tetragonal Pd$_{4}$Zn [I4/m]
functional: DFT-r2SCAN
remark: the magnetic order is undecided
total magnetic moment per formula unit: 0.41 μB